Computed values

rock-salt ZrC in Fm-3m by PET-OMAD-S (machine-learned potential) -> coefficient of linear expansion at 300 K averaged over the three principal axes 4.328 ×10⁻⁶ K⁻¹, average Grüneisen parameter at 300 K 1.200, C<sub>P</sub>(T = 300 K) 38.24 J/(mol K), entropy S at T = 298.15 K 34.48 J/(mol K); vs measured: linear thermal expansion coefficient 6.7 10⁻⁶/K (face-centred cubic, 293 to 873 K), heat capacity 9.13 cal/(mol K) (298.15 K), standard entropy 33.32 J/(mol K) (298 K)
Fe<sub>3</sub>CoAl<sub>4</sub> in P4/mmm, under 2 GPa pressure by PBEsol+DMFT -> Sommerfeld parameter γ 34.704 mJ/(mol K²)
KLa<sub>2</sub>TaO<sub>6</sub> in C2/m by DFT (r2SCAN) -> heat capacity at 50 K and constant volume 42 J/(mol K), heat capacity at 100 K and constant volume 102 J/(mol K), heat capacity at 200 K and constant volume 171 J/(mol K), heat capacity at 298 K and constant volume 204 J/(mol K), heat capacity at 600 K and constant volume 235 J/(mol K), heat capacity at 1000 K and constant volume 244 J/(mol K)
HfZr<sub>2</sub>Ni<sub>4</sub>As<sub>4</sub> in Pm by DFT (r2SCAN) -> E_above_hull 32 meV/atom, E<sub>coh</sub> 5.18 eV atom⁻¹, DOS(E<sub>F</sub>) 0.18 per eV per atom, band-structure Sommerfeld coefficient γ<sub>band</sub> 4.7 mJ/(mol K²), crystal density 8.44 g/cm^3, DFT+SOC formation energy -0.831 eV atom⁻¹
Sr<sub>2</sub>CuO<sub>3</sub> in Immm by PBEsol+DMFT -> Sommerfeld parameter γ 2.754 mJ/(mol K²)
Zr8Sn2C3N3 in P-3m1 by DFT (r2SCAN) -> E_above_hull 44 meV/atom, E<sub>coh</sub> 6.85 eV atom⁻¹, DOS(E<sub>F</sub>) 0.28 per eV per atom, band-structure Sommerfeld coefficient γ<sub>band</sub> 10.4 mJ/(mol K²), crystal density 7.19 g/cm^3, DFT+SOC formation energy -1.268 eV atom⁻¹
MgBeO2 in Pna21 by DFT (r2SCAN) -> S<sub>vib</sub>(50 K) 1.2 J/(mol K), S<sub>vib</sub>(100 K) 6.4 J/(mol K), S<sub>vib</sub>(200 K) 24.4 J/(mol K), S<sub>vib</sub>(298 K) 45.2 J/(mol K), S<sub>vib</sub>(600 K) 98.8 J/(mol K), S<sub>vib</sub>(1000 K) 145.6 J/(mol K)
CaYS<sub>2</sub> in P4/mmm by PET-OMAD-S (machine-learned potential) -> frequency of the lowest Γ-point optical mode (negative values denote imaginary frequencies) 110.3 1/cm, coefficient of linear expansion at 300 K averaged over the three principal axes 11.71 ×10⁻⁶ K⁻¹, CTE perpendicular to c at 300 K 11.64 ×10⁻⁶ K⁻¹, linear expansion coefficient α<sub>∥c</sub> at 300 K 11.87 ×10⁻⁶ K⁻¹, average Grüneisen parameter at 300 K 1.522, C<sub>P</sub>(T = 300 K) 93.00 J/(mol K)
V<sub>4</sub>Cr<sub>3</sub> in R-3m by DFT (r2SCAN) -> E_above_hull 56 meV/atom, E<sub>coh</sub> 4.11 eV atom⁻¹, DOS(E<sub>F</sub>) 0.93 per eV per atom, band-structure Sommerfeld coefficient γ<sub>band</sub> 15.40 mJ/(mol K²), crystal density 6.75 g/cm^3
Hf5FeSb3 in P-62m by DFT (r2SCAN) -> E_above_hull 41 meV/atom, E<sub>coh</sub> 5.38 eV atom⁻¹, DOS(E<sub>F</sub>) 0.53 per eV per atom, band-structure Sommerfeld coefficient γ<sub>band</sub> 11.16 mJ/(mol K²), crystal density 12.01 g/cm^3, DFT+SOC formation energy -0.479 eV atom⁻¹
VCo<sub>5</sub> in Cmmm by DFT (r2SCAN) -> E_above_hull 55 meV/atom, E<sub>coh</sub> 4.71 eV atom⁻¹, DOS(E<sub>F</sub>) 0.76 per eV per atom, band-structure Sommerfeld coefficient γ<sub>band</sub> 10.74 mJ/(mol K²), crystal density 8.66 g/cm^3
CaRhBi<sub>2</sub> in Cmcm by r2SCAN+rVV10 -> E_above_hull 55 meV/atom, E<sub>coh</sub> 3.82 eV atom⁻¹, DOS(E<sub>F</sub>) 0.30 per eV per atom, band-structure Sommerfeld coefficient γ<sub>band</sub> 2.80 mJ/(mol K²), crystal density 9.44 g/cm^3, DFT+SOC formation energy -0.492 eV atom⁻¹
CsAuCl<sub>4</sub> in C2/c by r2SCAN+rVV10 -> heat capacity at 50 K and constant volume 70.8 J/(mol K), heat capacity at 100 K and constant volume 104.4 J/(mol K), heat capacity at 200 K and constant volume 132.0 J/(mol K), heat capacity at 298 K and constant volume 141.0 J/(mol K), heat capacity at 600 K and constant volume 147.0 J/(mol K), heat capacity at 1000 K and constant volume 148.8 J/(mol K)
CoNi<sub>6</sub>Al in P4/mmm by DFT (r2SCAN) -> E_above_hull 14 meV/atom, E<sub>coh</sub> 4.73 eV atom⁻¹, DOS(E<sub>F</sub>) 0.68 per eV per atom, band-structure Sommerfeld coefficient γ<sub>band</sub> 12.80 mJ/(mol K²), crystal density 8.42 g/cm^3
SrMnN3 in Cmcm by DFT (r2SCAN) -> E_above_hull 65 meV/atom, E<sub>coh</sub> 4.49 eV atom⁻¹, DOS(E<sub>F</sub>) 0.26 per eV per atom, band-structure Sommerfeld coefficient γ<sub>band</sub> 3.10 mJ/(mol K²), crystal density 4.50 g/cm^3
Co2AlSi2 in P-3m1, -3% biaxial strain in the (0001) plane by PBEsol+DMFT -> Sommerfeld parameter γ 3.435 mJ/(mol K²)